crystal & symmetry & method & remark & result \\
\hline
CaYAgGa & F$\bar{4}$3m & DFT-PBEsol & - & unit cell volume (Z = 4) 367.8 Å³ \\
IrGaO4 & I41md & HISS & - & unit cell volume 240.8 Å³; number of formula units Z 4 \\
Sr$_2$Sb$_2$O$_7$ weberite & - & r2SCAN+rVV10 & - & volume of the conventional unit cell 595.1 Å³; number of atoms in the cell 44 \\
Sr$_2$CuO$_3$ & Immm & r2SCAN+rVV10 & - & unit cell volume 171.5 Å³; number of formula units Z 2 \\
ZrWN2 & P-3m1 & DFT-PBEsol & - & volume of the unit cell 43.42 Å³; number of formula units Z 1 \\
ScPd$_2$Zn & P4/mmm & DFT-HSE06 & - & cell volume V 63.66 Å³; number of formula units Z 1 \\
AuMoF$_8$ & I$\bar{4}$m2 & r2SCAN+U & - & volume of the unit cell (Z = 2) 294.4 Å³ \\
Hf2S3Te & P3m1 & r2SCAN+D3(BJ) & - & unit cell volume 146.0 Å³; number of formula units Z 1 \\
rock-salt InN & Fm$\bar{3}$m & DFT (LDA) & - & cell volume V (Z = 4) 99.19 Å³; volume per atom 12.40 Å³ \\
PbAlGeH & P3m1 & DFT-PBEsol & doubtful: two programs disagree under PBEsol & unit-cell volume 73.55 Å³; number of atoms in the cell 4 \\
orthorhombic BaH$_2$ & - & revPBE+D3 & - & volume of the unit cell (12 atoms) 215.2 Å³ \\
NiTiO$_3$ & P1 & r2SCAN+U & - & cell volume V (Z = 12) 608.4 Å³; volume per atom 10.14 Å³ \\
Ba2SrAl2SnO9 & P-3m1 & MACE-MPA-0 (machine-learned potential) & - & unit cell volume (15 atoms) 191.9 Å³ \\
AlBNAs & Cm & r2SCAN+rVV10 & - & unit cell volume 218.8 Å³; number of atoms in the cell 16 \\
ZrCoGa$_2$ & Cmcm & DFT-HSE06 & - & cell volume V 242.3 Å³; number of atoms in the cell 16 \\
KNaAg$_2$(NO$_3$)$_2$F$_2$ & Imm2 & DFT-r2SCAN & - & cell volume V 389.8 Å³; number of formula units Z 2; volume per atom 13.92 Å³ \\
MgS$_2$ & Pa$\bar{3}$ & DFT-r2SCAN & - & unit-cell volume 227.9 Å³; number of atoms in the cell 12 \\
ZnAl$_2$GeN$_4$ & Pm & r2SCANh & - & volume of the conventional unit cell (8 atoms) 86.71 Å³ \\
Ga$_4$NPAs$_2$ & I$\bar{4}$2m & DFT-HSE06 & - & volume of the unit cell (16 atoms) 300.7 Å³ \\
BaNiC$_2$ & P$\bar{6}$m2 & r2SCAN+rVV10 & - & unit cell volume (Z = 1) 100.8 Å³ \\
MgAg$_2$SiTe$_4$ & Fmm2 & DFT-PBEsol & - & cell volume V 974.4 Å³; number of atoms in the cell 32 \\
HfVO$_4$ & P4/nmm & SevenNet-0 (machine-learned potential) & - & cell volume 121.6 Å³; number of atoms in the cell 12; volume per atom 10.13 Å³ \\
Co$_3$CuNi$_4$ & P4/mmm & DFT-PBEsol & - & unit-cell volume (8 atoms) 83.94 Å³ \\
La$_3$Pd$_4$ & Cmcm & DFT-r2SCAN & - & volume of the conventional unit cell 666.1 Å³; number of atoms in the cell 28 \\
Cd$_2$ZnTe$_2$Se & P3m1 & r2SCAN+rVV10 & - & unit-cell volume 181.6 Å³; number of atoms in the cell 6 \\
CoBrI & R3m & rev-vdW-DF2 & - & cell volume V (hexagonal axes, Z = 3) 230.1 Å³ \\
RhPdBi$_4$ & P4/mmm & r2SCAN-L & - & volume of the unit cell (Z = 1) 156.5 Å³ \\
In$_2$ZrBr$_4$Cl$_2$ & C2/m & r2SCAN+rVV10 & - & volume of the conventional unit cell (18 atoms) 540.0 Å³ \\
MoPt$_2$ & I4/mmm & HSE03 & - & unit cell volume 90.11 Å³; number of atoms in the cell 6 \\
Cu2HgSnS4 & I-42m & DFT-PBEsol & - & cell volume 335.5 Å³; number of atoms in the cell 16 \\
Li$_2$MnF$_6$ & P$\bar{3}$m1 & MACE-MPA-0 (machine-learned potential) & - & unit cell volume 294.4 Å³; number of formula units Z 3; volume per atom 10.90 Å³ \\
Si2GeO6 & C222 & DFT-PBEsol & - & volume of the unit cell 263.8 Å³; number of formula units Z 2 \\